Computed values

C3H16Cd2N2O14S3 (P-1) / r2SCAN+rVV10 / hole mass (at 4° from [110]) 4.8 m_e / hole mass (at 12° from [1−10]) 39 m_e
AlInBaF6 (P3m1) / r2SCAN / hole mass (in the ab plane) 1.7 m_e / hole mass (along c) 7.6 m_e